Calculated properties

At the GGA-PBEsol level, calcite-type vanadium(III) borate (space group R-3c, rhombohedral) shows a unit cell volume (hexagonal axes) of 263.7 Å³ and a number of formula units Z of 6.
According to r²SCAN, BN (boron nitride) (space group F-43m, cubic) has a volume of the conventional unit cell (Z = 4) of 47.04 Å³.
According to HSE12s, Cr3SnGe2 (space group P6/mmm) has a cell volume (Z = 1) of 93.44 Å³ and a volume per atom of 15.57 Å³.
At the HSE level, MoTa5 (space group P-1, triclinic) shows a unit cell volume (Z = 1) of 105.8 Å³ and a volume per atom of 17.64 Å³.